crystal  space group  system  measured  method  coefficient of the T-linear term in the electronic heat capacity [mJ/(mol K²)]
AlAg2Ti  P4/mmm  (110)-oriented surface, 8.4 Å thick  -  PBEsol+DMFT  25.084
NiPt2Ag5  Cmmm  -  -  PBEsol+DMFT  12.568
Ti2AlC MAX phase  P63/mmc  +1.5% biaxial strain in the (10-10) plane  unstrained Ti2AlC (MAX phase, P63/mmc): Sommerfeld coefficient = 4.6 mJ/(mol K²) (low-temperature heat capacity)  PBEsol+DMFT  3.336
BiNiIn2AgSb  C2  under an applied pressure of 2 GPa  -  PBEsol+DMFT  7.098
TaCo4  I4/m  -  -  PBEsol+DMFT  38.840
InFeHf2  P4/mmm  -  -  PBEsol+DMFT  11.104
CsCl-type RuV  -  -  -  PBEsol+DMFT  9.986
CuS  C2/m  -  -  PBEsol+DMFT  1.736
SnNi2Sb  Pbcm  -  -  PBEsol+DMFT  6.580
AgTiZr  P4/nmm  (001)-oriented surface, 9.3 Å thick  -  PBEsol+DMFT  12.258
Ni2CoSe4  C2/m  -  -  PBEsol+DMFT  13.510
Al5AgW2Nb  C2  -  -  PBEsol+DMFT  14.319
Ni4Pd5  Immm  -  -  PBEsol+DMFT  141.21
Pd2CuIn2  C2/m  on the lattice of Au2CuIn2  -  PBEsol+DMFT  4.560
Co2Ge  -  (100) surface slab, approximately 7 Å thick  -  PBEsol+DMFT  31.56
Co2CsP2  I4/mmm  (101)-oriented surface, 14.1 Å thick  -  PBEsol+DMFT  14.105
CoPTe  Pmn21  (100) surface, 3.6 Å film  -  PBEsol+DMFT  7.014
CoNi5  P2/m  +1.5% biaxial strain in the (100) plane  -  PBEsol+DMFT  142.38
β-Cu4Ti  -  -  -  PBEsol+DMFT  6.120
Ni2CuIn  P4/mmm  -  -  PBEsol+DMFT  3.576
NiAu2  I4/mmm  (110) surface, 4.0 Å film  -  PBEsol+DMFT  40.38
InTi2N  R3m  -  -  PBEsol+DMFT  6.488
Co2Nb  P6_3/mmc  -4.5% isotropic strain within the (10-10) plane  unstrained Co2Nb (MgCu2 type, Fd-3m): Sommerfeld coefficient = 18.9 mJ/(mol K²)  PBEsol+DMFT  18.255
InAuRhY  Pmmm  -  -  PBEsol+DMFT  4.528